| Formula | Space group | System | Theory | Remark | Result |
|---|---|---|---|---|---|
| Na2SiO2(OH)2·4H2O | P-1, triclinic | Pm substituting for Na | HSE06 | further charges may be stable; 4f levels left out | transition level above valence band (+2/0) 3.98 eV; transition level below conduction band (+2/0) 2.43 eV |
| Sn(SeO3)2 | P2_1/c, monoclinic | F substituting for O, on the 4e position, fractional coordinates 0.28, 0.16, 0.2 | r2SCAN with HSE06 band edges | - | transition level above valence band (+1/0) 2.46 eV; transition level below conduction band (+1/0) 2.49 eV; transition level above valence band (0/-1) 3.67 eV; transition level below conduction band (0/-1) 1.28 eV |
| bixbyite In2O3 | Ia-3, cubic | complex formed by Hf substituting for In and a vacancy on the O sublattice | r2SCAN | - | transition level above valence band (+3/+2) 1.48 eV; transition level above valence band (+2/+1) 1.60 eV |
| YPSe3S | P-1, triclinic | Y self-interstitial | r2SCAN+rVV10 with HSE06 band edges | further charges may be stable | transition level above valence band (+3/+1) 0.66 eV; transition level below conduction band (+3/+1) 1.49 eV; transition level above valence band (+1/0) 1.81 eV; transition level below conduction band (+1/0) 0.34 eV |
| CdGaAsS | R3m | Li on Cd's site | DD-RSH-CAM | further charges may be stable | transition level above valence band (0/-1) 0.17 eV; transition level below conduction band (0/-1) 1.46 eV |
| AgGeSbO5 | C2/c, monoclinic | Sb-on-Ge antisite defect | r2SCAN with HSE06 band edges | further charges may be stable | transition level above valence band (+1/-1) 1.95 eV |
| ordered Hg0.5Cd0.5O | R-3m, rhombohedral | Li substituting for Cd | r2SCAN with HSE06 band edges | - | transition level above valence band (0/-1) 0.23 eV; transition level below conduction band (0/-1) 1.69 eV |
| molybdenite (MoS2) | P6_3/mmc, hexagonal | complex formed by P substituting for S and a vacancy on the Mo sublattice | HSE06 | P_S–v_Mo(+1) can rearrange into a lower defect; P_S–v_Mo(0) can rearrange into a lower defect; P_S–v_Mo can rearrange into a lower defect; at or just beyond a band edge in HSE06 | transition level above valence band (+1/0) -0.08 eV; transition level below conduction band (+1/0) 1.51 eV |
| wurtzite AlN | - | complex formed by B substituting for Al and B substituting for Al | HSE06 | - | transition level above valence band (+1/0) 1.33 eV; transition level below conduction band (+1/0) 4.27 eV |
| polar orthorhombic ZrO2 | - | Gd substituting for Zr | DD-RSH-CAM | 4f levels left out | transition level above valence band (+1/-1) 1.50 eV; transition level below conduction band (+1/-1) 4.95 eV |
| BaCu6Ge2S8 | Pbcm | Ba on Cu's site, site 8e at 0.44 0.59 0.55 | HSE06 | - | transition level above valence band (+1/-1) 1.66 eV; transition level below conduction band (+1/-1) 0.43 eV |
| ordered In0.25Ga1.75O3 | P-1, triclinic | N substituting for O, Wyckoff site 2i, x = 0.46, y = 0.19, z = 0.97 | r2SCAN with HSE06 band edges | - | transition level above valence band (+1/0) 1.10 eV; transition level below conduction band (+1/0) 2.83 eV; transition level above valence band (0/-1) 1.76 eV; transition level below conduction band (0/-1) 2.18 eV |
| BaZn2O3 | Immm, orthorhombic | O self-interstitial | r2SCAN with HSE06 band edges | - | transition level above valence band (0/-2) 1.79 eV; transition level below conduction band (0/-2) 1.36 eV |
| CeHf3O8 | P-1, triclinic | Al substituting for Hf, Wyckoff site 2i, x = 0.23, y = 0.71, z = 0.99 | r2SCAN with HSE06 band edges | further charges may be stable | transition level above valence band (+1/-1) 1.06 eV; transition level below conduction band (+1/-1) 2.86 eV |
| YAlO3 perovskite | - | Y-on-Al antisite defect | r2SCAN with HSE06 band edges | further charges may be stable | transition level above valence band (-2/-4) 7.05 eV; transition level below conduction band (-2/-4) 0.31 eV |
| MgO | Fm-3m | Al on Mg's site next to Sc on Mg's site | r2SCAN | at or just beyond a band edge in HSE06 | transition level above valence band (+1/0) 6.01 eV |
| glassy aluminum-nitrogen-oxygen (42.9 at.% Al, 14.3 at.% N and 42.9 at.% O) | - | Ga substituting for Al, averaged over sites | HSE06 | this method failed its lab check in oxides; a learned potential made the glass | transition level above valence band (-1/-2) 3.10 eV; transition level below conduction band (-1/-2) 1.47 eV; transition level above valence band (0/-2) 3.97 eV; transition level below conduction band (0/-2) 0.60 eV |
| tilasite (CaMg(AsO4)F) | - | La substituting for Ca | HSE06 | - | transition level above valence band (+1/-1) 5.24 eV; transition level below conduction band (+1/-1) 1.08 eV |
| TeO2 | Fdd2 | F on O's site | HSE06 | further charges may be stable | transition level above valence band (+1/-1) 2.86 eV; transition level below conduction band (+1/-1) 1.54 eV |
| delafossite CuScO2 | R-3m, rhombohedral | Cu self-interstitial | HSE06 | - | transition level above valence band (+1/0) 2.80 eV; transition level below conduction band (+1/0) 0.80 eV; transition level above valence band (0/-1) 3.19 eV; transition level below conduction band (0/-1) 0.41 eV |
| sulvanite-type Cu3TaS4 | - | vacancy on the Cu sublattice | r2SCAN with HSE06 band edges | - | transition level above valence band (0/-1) 0.21 eV; transition level below conduction band (0/-1) 2.71 eV |
| AgGaSiSe4 | I-4, tetragonal | Sn substituting for Ga | r2SCAN+rVV10 with HSE06 band edges | - | transition level above valence band (+1/0) 1.38 eV; transition level below conduction band (+1/0) 1.26 eV; transition level above valence band (0/-1) 1.51 eV; transition level below conduction band (0/-1) 1.13 eV |
| cubic Y2O3 | Ia-3, cubic | Pt at an interstitial site | r2SCAN with HSE06 band edges | further charges may be stable | transition level above valence band (-2/-3) 5.62 eV; transition level below conduction band (-2/-3) 0.03 eV |
| BiMg2O2(PO4) | Pnma, orthorhombic | vacancy on the O sublattice, 8d: 0.0, 0.5, 0.83 | HSE06 | further charges may be stable | transition level above valence band (+2/0) 2.86 eV; transition level below conduction band (+2/0) 2.23 eV |
| LiTiF5 | C2/c, monoclinic | vacancy on the F sublattice, crystallographic site 8f, atomic coordinates (0.03, 0.26, 0.46) | HSE06 | further charges may be stable | transition level above valence band (+1/0) 4.93 eV; transition level below conduction band (+1/0) 1.45 eV |
| Sc2(CN2)3 | R-3c, rhombohedral | S substituting for N | HSE06 | - | transition level above valence band (+1/-1) 3.34 eV; transition level below conduction band (+1/-1) 1.33 eV; transition level above valence band (-1/-2) 4.48 eV; transition level below conduction band (-1/-2) 0.19 eV |
| Cu2MoSe4 | P-42m, tetragonal | Br substituting for Se | DD-RSH-CAM | further charges may be stable | transition level above valence band (+1/0) 0.74 eV; transition level below conduction band (+1/0) 0.88 eV; transition level above valence band (0/-1) 1.57 eV; transition level below conduction band (0/-1) 0.04 eV |
| SrSnF6 | Fm-3m, cubic | Al substituting for Sn | r2SCAN with HSE06 band edges | further charges may be stable | transition level above valence band (0/-1) 4.08 eV; transition level below conduction band (0/-1) 4.01 eV |
| Pb5Zr4TiO15 | Cm | Ti vacancy | HSE06 | further charges may be stable | transition level above valence band (+1/0) 0.68 eV; transition level below conduction band (+1/0) 3.32 eV; transition level above valence band (0/-4) 1.09 eV; transition level below conduction band (0/-4) 2.91 eV |
| Bi(HSeO3)(SeO3) | Cc | F on O's site, site 4a at 0.22 0.33 0.62 | HSE06 | further charges may be stable | transition level above valence band (+1/-1) 2.71 eV; transition level below conduction band (+1/-1) 2.17 eV |
| Cu2TiTe3 | C2/m | interstitial Cu | r2SCAN with HSE06 band edges | - | transition level above valence band (+1/0) 0.20 eV; transition level below conduction band (+1/0) 0.20 eV |
| ordered Mg0.75Zn0.25O | Cm, monoclinic | vacancy on the Zn sublattice | HSE06 | - | transition level above valence band (-1/-2) 2.09 eV; transition level below conduction band (-1/-2) 2.23 eV |